{"formula": "P2_1/c ZrO2(11-1) on top of I4/mmm Sr4P2O(001)", "xc": "r2SCAN+rVV10", "work of separation [J/m2]": 0.840, "shortest distance across the interface [Å]": 2.45, "potential step due to the interface dipole [eV]": 0.649}
{"formula": "Fd-3m Ca2Nb2O7(110) on top of P4_2/nmc ZrO2(100)", "xc": "r2SCAN+rVV10", "work of separation [J/m2]": 1.50, "shortest distance across the interface [Å]": 1.95, "potential step due to the interface dipole [eV]": 0.256}
{"formula": "Pnma GeS(100) on top of P-4m2 AlInP2(100) [zincblende (110)]", "xc": "r2SCAN+rVV10", "work of separation [J/m2]": 0.41, "shortest distance across the interface [Å]": 2.38, "potential step due to the interface dipole [eV]": -0.28}
{"formula": "Pm-3m K3OI(100) on top of P2_1/c La2Si2O7(011)", "xc": "r2SCAN+rVV10", "work of separation [J/m2]": 1.81, "shortest distance across the interface [Å]": 2.18}
{"formula": "R-3m PdCoO2(01-12) on top of P-6m2 TaN(10-10)", "xc": "r2SCAN+rVV10", "work of separation [J/m2]": 2.65, "shortest distance across the interface [Å]": 1.99, "ΔΦ (PdCoO2 relative to TaN) [eV]": -0.29}
{"formula": "Nb(110) on SrF2(110) (fluorite structure)", "xc": "r2SCAN+rVV10", "remark": "this method failed a lab check: a work of adhesion's change between two substrates", "work of separation [J/m2]": 0.72, "work of adhesion (limited to the metal's work of cohesion) [J/m2]": 0.72, "equilibrium contact angle [°]": 135}
{"formula": "P6_3/mmc InSe(0001) on top of I4/mmm K2MgH4(001)", "xc": "r2SCAN+rVV10", "work of separation [J/m2]": 0.20, "shortest distance across the interface [Å]": 3.23, "potential step due to the interface dipole [eV]": 0.51}
{"formula": "Au(111) on Ti-ended Ti2AlN(0001) (211 MAX structure)", "xc": "r2SCAN+rVV10", "remark": "this method failed its lab check", "work of separation [J/m2]": 4.64, "work of adhesion (limited to the metal's work of cohesion) [J/m2]": 2.45, "equilibrium contact angle [°]": 0}